DFT results

With HSE06+SOC, we obtain for electrons in the conduction band of lithium tellurate (Li2TeO4) (space group P4_122) a Seebeck coefficient (1e+18 cm⁻³ doping, 300 K) of -429 μV/K, a Seebeck coefficient (1e+19 cm⁻³ doping, 300 K) of -237 μV/K, a Seebeck coefficient (1e+20 cm⁻³ doping, 300 K) of -82 μV/K and a Seebeck coefficient (1e+21 cm⁻³ doping, 300 K) of -20 μV/K.

With r2SCAN+rVV10, we obtain for Fm-3m Pt(110) grown on R-3m NaInSe2(10-14) (remark: this method failed a lab check: work of separation) a separation work of 1.91 J m-2.

Calculations on a neutral vacant selenium site in Ag2Ga2SeS3 (space group C2) (Se-rich) with r²SCAN yield an E_f (unrelaxed) of 3.64 eV and a ΔM_tot of 0.0 μB.

With optB88-vdW, we obtain for Ti6PtIn (space group Pm-3) (at 6 GPa) a calculated energy gap of 0.00 eV.

Calculations on Ca2Sb2O2Se3 (space group C2/m) with r2SCAN+SOC (remark: The undoped crystal's own electrons and holes change the coefficient by 10 μV/K or more up to 10¹⁸ per cm³ at 600 K and up to 10¹⁹ at 900 K, and the second set's often at heavier doping and lower temperature too. Those values hang on the gap, and on giving electrons and holes the same relaxation time. r2SCAN usually makes a gap too narrow. HSE06 gives these bands a gap of 0.63 eV) yield an intrinsic conductivity normalised by the scattering time τ along the axis of highest σ at room temperature of 0.0014 ×10¹⁸ per Ω m s, an intrinsic conductivity normalised by the scattering time τ along the axis of highest σ at 600 K of 0.21 ×10¹⁸ per Ω m s, an intrinsic conductivity normalised by the scattering time τ along the axis of highest σ at 900 K of 1.4 ×10¹⁸ per Ω m s, a second-largest eigenvalue of the σ/τ tensor at zero doping and 300 K of 0.00058 ×10¹⁸ per Ω m s, a second-largest eigenvalue of the σ/τ tensor at zero doping and 600 K of 0.092 ×10¹⁸ per Ω m s and a second-largest eigenvalue of the σ/τ tensor at zero doping and 900 K of 0.68 ×10¹⁸ per Ω m s.

Calculations on KBaHgBi (space group F-43m) with r²SCAN yield a formation energy of -0.77 eV atom⁻¹.

Calculations on hole-type charge carriers in thallium acetylacetonate (C5H7O2Tl) (space group Iba2) with r2SCAN+SOC (remark: The holes are so heavy that they may hop rather than move in bands, which the calculation assumes) yield a maximum PF/τ at room temperature of 7.6 ×10¹⁰ W/(m K² s), a maximum PF/τ at 600 K of 9.2 ×10¹⁰ W/(m K² s) and a maximum PF/τ at 900 K of 9.0 ×10¹⁰ W/(m K² s).

Calculations on AlB2-type HfB2 (space group P6/mmm) with SCAN yield a second-order elastic constant C33 of 463 GPa, a second-order elastic constant C44 of 269 GPa and a second-order elastic constant C66 of 277 GPa.